Calculated properties

[G0W0@r²SCAN (with r²SCAN's spin-orbit coupling added)] pyrochlore-type indium disilicate: calculated spin-orbit-corrected G0W0 minimum direct gap = 4.87 eV, calculated minimum direct gap minus fundamental gap from G0W0 with spin-orbit coupling = 0.52 eV